Ba<sub>2</sub>NiMoSe<sub>6</sub> [#225] / SevenNet-0 (machine-learned potential) / unit cell volume (Z = 4) 1035 Å³
barium yttrium oxide [#63] / MACE-MPA-0 (machine-learned potential) / unit cell volume 457.2 Å³ / number of formula units Z 4
Hf<sub>4</sub>ZnN<sub>2</sub> [#166] / r2SCAN / unit cell volume (hexagonal axes) 324.0 Å³ / number of formula units Z 3 / volume per atom 15.43 Å³
La<sub>5</sub>YP<sub>2</sub>S<sub>4</sub> [#1] / PBEsol / unit cell volume (Z = 1) 293.8 Å³
VMo2Mn [F-43m] / MS2 / unit cell volume (Z = 4) 219.7 Å³ / volume per atom 13.73 Å³
Sr<sub>2</sub>Cd<sub>6</sub>Sn<sub>3</sub> [#189] / r2SCAN+rVV10 / unit cell volume 295.6 Å³ / number of atoms in the cell 11 / volume per atom 26.87 Å³
Sc<sub>3</sub>GeO [#221] / MACE-MPA-0 (machine-learned potential) / unit cell volume 85.48 Å³ / number of formula units Z 1 / volume per atom 17.10 Å³
β′-ZnAg [Pm-3m] / PBEsol / unit cell volume 30.29 Å³ / number of formula units Z 1
V<sub>5</sub>Ru [#65] / r2SCAN / unit cell volume 157.8 Å³ / number of formula units Z 2 / volume per atom 13.15 Å³
Mg<sub>2</sub>BiAsP<sub>2</sub> [#1] / PET-OMat-S (machine-learned potential) / unit cell volume 150.5 Å³ / number of formula units Z 1 / volume per atom 25.09 Å³
LiAg [#166] / PET-OMAD-S (machine-learned potential) / unit cell volume (hexagonal axes, Z = 3) 94.30 Å³
TaWSe<sub>4</sub> [#10] / r2SCAN+D4 / unit cell volume 129.8 Å³ / number of atoms in the cell 6 / volume per atom 21.64 Å³